{"formula": "F-43m CdSe(110) on Pnnm RuSb2(010)", "xc": "r²SCAN+rVV10", "interfacial work of separation [J m-2]": 0.947, "shortest interatomic distance across the interface [Å]": 2.71, "interface dipole (ID) [eV]": 0.136}
{"formula": "α-CaF2(111) covered by tetragonal SnO2(100)", "xc": "r²SCAN+rVV10", "interfacial work of separation [J m-2]": 1.27, "shortest interatomic distance across the interface [Å]": 2.04, "interface dipole (ID) [eV]": 1.28}
{"formula": "Pm-3m FeNi3(111) on P6/mmm YCu5(0001)", "xc": "r²SCAN+rVV10", "interfacial work of separation [J m-2]": 3.83, "shortest interatomic distance across the interface [Å]": 2.48, "contact potential difference V_CPD [eV]": 1.00}
{"formula": "half-Heusler LiAlSi(110) covered by orthorhombic NiFe2O4(100) [spinel (110)]", "xc": "r²SCAN+rVV10", "interfacial work of separation [J m-2]": 2.31, "shortest interatomic distance across the interface [Å]": 1.79, "interface dipole (ID) [eV]": 1.35}
{"formula": "cubic ZnSe(100) covered by grossite CaAl4O7(100)", "xc": "r²SCAN+rVV10", "interfacial work of separation [J m-2]": 0.782, "shortest interatomic distance across the interface [Å]": 1.90, "interface dipole (ID) [eV]": -1.02}
{"formula": "I4/mmm Na4OI2(001) on P4/mmm K2PtCl4(001)", "xc": "r²SCAN+rVV10", "interfacial work of separation [J m-2]": 0.13, "shortest interatomic distance across the interface [Å]": 3.46, "interface dipole (ID) [eV]": 0.40}
{"formula": "β-ZrMo2O8(001) covered by cubic ScAl3(110)", "xc": "r²SCAN+rVV10", "remark": "this method failed a lab check: work of separation", "interfacial work of separation [J m-2]": 2.67}
{"formula": "monoclinic B4C(010) covered by tetragonal TaAs(101)", "xc": "r²SCAN+rVV10", "remark": "this method failed a lab check: work of separation", "interfacial work of separation [J m-2]": 2.85}
{"formula": "cubic Ge(111) covered by trigonal CaZn2P2(0001)", "xc": "r²SCAN+rVV10", "interfacial work of separation [J m-2]": 1.36, "shortest interatomic distance across the interface [Å]": 2.48, "interface dipole (ID) [eV]": -0.258}
{"formula": "half-Heusler TmNiSb(110) covered by cubic NdSe(100)", "xc": "r²SCAN+rVV10", "remark": "this method failed a lab check: work of separation", "interfacial work of separation [J m-2]": 1.54}
{"formula": "monoclinic PbTi3O7(001) covered by body-centered cubic V(110)", "xc": "r²SCAN+rVV10", "remark": "this method failed a lab check: work of separation", "interfacial work of separation [J m-2]": 2.97}
{"formula": "tetragonal BaWO4(101) covered by hexagonal Ru(0001)", "xc": "r²SCAN+rVV10", "remark": "this method failed a lab check: work of separation", "interfacial work of separation [J m-2]": 0.641}
{"formula": "Fm-3m NbC(100) on Pnma GeS(100)", "xc": "r²SCAN+rVV10", "remark": "this method failed a lab check: work of separation", "interfacial work of separation [J m-2]": 0.76}
{"formula": "Sr(111) on HfN(110) (rock salt structure)", "xc": "r²SCAN+rVV10", "interfacial work of separation [J m-2]": 2.26, "work of adhesion (capped at twice the metal surface energy) [J m-2]": 0.859, "contact angle (CA) [°]": 0, "interfacial separation [Å]": 2.14}
{"formula": "film of Sn(100) on Al2O3(100) (β-gallia type)", "measured": "Sn on Al2O3: work of adhesion = 0.204 J/m² (liquid metal, at metal's melting point)", "xc": "r²SCAN+rVV10", "remark": "this method failed a lab check: a work of adhesion's change between two substrates", "interfacial work of separation [J m-2]": 0.350, "work of adhesion (capped at twice the metal surface energy) [J m-2]": 0.354}
{"formula": "cubic InP(110) covered by rhombohedral KNdTe2(10-11)", "xc": "r²SCAN+rVV10", "interfacial work of separation [J m-2]": 0.37, "shortest interatomic distance across the interface [Å]": 2.87, "interface dipole (ID) [eV]": -1.01}
{"formula": "Ag(111) on ZrO2(001) (baddeleyite structure)", "measured": "Ag on ZrO2: work of adhesion = 0.43 J/m² (liquid metal)", "xc": "r²SCAN+rVV10", "remark": "this method failed a lab check: a work of adhesion's change between two substrates", "interfacial work of separation [J m-2]": 0.75, "work of adhesion (capped at twice the metal surface energy) [J m-2]": 0.75, "contact angle (CA) [°]": 113}
{"formula": "cubic ThO2(111) covered by cubic BaF2(111)", "xc": "r²SCAN+rVV10", "interfacial work of separation [J m-2]": 0.593, "shortest interatomic distance across the interface [Å]": 2.34, "interface dipole (ID) [eV]": -0.783}
{"formula": "cubic TbHg(110) covered by tetragonal CrO2(100)", "xc": "r²SCAN+rVV10", "interfacial work of separation [J m-2]": 3.95, "shortest interatomic distance across the interface [Å]": 2.11, "contact potential difference V_CPD [eV]": 2.61}
{"formula": "P6/mmm ZrB2(0001) on 6H SiC(0001)B", "xc": "r²SCAN+rVV10", "remark": "this method failed a lab check: work of separation", "interfacial work of separation [J m-2]": 6.15}
{"formula": "rhombohedral GeTe(11-20) covered by orthorhombic Sc2S3(001)", "xc": "r²SCAN+rVV10", "interfacial work of separation [J m-2]": 0.44, "shortest interatomic distance across the interface [Å]": 2.46, "interface dipole (ID) [eV]": -0.04}
{"formula": "hexagonal InN(10-10) covered by cubic Ar(100)", "xc": "r²SCAN+rVV10", "interfacial work of separation [J m-2]": 0.180, "shortest interatomic distance across the interface [Å]": 3.59, "interface dipole (ID) [eV]": -0.331}
{"formula": "tetragonal NdOBr(001) covered by cubic AgBr(100)", "xc": "r²SCAN+rVV10", "interfacial work of separation [J m-2]": 0.462, "shortest interatomic distance across the interface [Å]": 2.91, "interface dipole (ID) [eV]": 0.370}
{"formula": "trigonal PtS2(0001) covered by TiSi2(001) [Fddd]", "xc": "r²SCAN+rVV10", "remark": "this method failed a lab check: work of separation", "interfacial work of separation [J m-2]": 1.14}
{"formula": "Fd-3m Ge(100) on I4/mmm Sr3Ti2O7(001)", "xc": "r²SCAN+rVV10", "interfacial work of separation [J m-2]": 1.40, "shortest interatomic distance across the interface [Å]": 1.98, "interface dipole (ID) [eV]": 3.44}
{"formula": "R-3m Sb2Te2Se(0001) on Fm-3m CaF2(111)", "xc": "r²SCAN+rVV10", "interfacial work of separation [J m-2]": 0.21, "shortest interatomic distance across the interface [Å]": 3.16, "interface dipole (ID) [eV]": 0.16}
{"formula": "orthorhombic LaBO3(101) covered by tetragonal Zr2Ni(101)", "xc": "r²SCAN+rVV10", "remark": "this method failed a lab check: work of separation", "interfacial work of separation [J m-2]": 1.33}
{"formula": "trigonal BaMg2Sb2(0001) covered by SiO2(101) [P41212]", "xc": "r²SCAN+rVV10", "interfacial work of separation [J m-2]": 1.99, "shortest interatomic distance across the interface [Å]": 1.95, "interface dipole (ID) [eV]": 2.42}
{"formula": "orthorhombic AlInN2(100) [wurtzite (11-20)] covered by hexagonal ZnO(11-20), fit 3", "xc": "r²SCAN+rVV10", "interfacial work of separation [J m-2]": 3.60, "shortest interatomic distance across the interface [Å]": 1.85, "interface dipole (ID) [eV]": -0.382}
{"formula": "I-42d CuAlSe2(101) on P42/mnm GeO2(110)", "xc": "r²SCAN+rVV10", "interfacial work of separation [J m-2]": 1.06, "shortest interatomic distance across the interface [Å]": 1.89, "interface dipole (ID) [eV]": 0.11}
{"formula": "cubic ZnSe(110) covered by trigonal MgO2H2(0001)", "xc": "r²SCAN+rVV10", "interfacial work of separation [J m-2]": 0.202, "shortest interatomic distance across the interface [Å]": 2.66, "interface dipole (ID) [eV]": -0.159}
{"formula": "trigonal CaCd2P2(10-11) covered by cubic YPt3(100)", "xc": "r²SCAN+rVV10", "remark": "this method failed a lab check: work of separation", "interfacial work of separation [J m-2]": 2.40}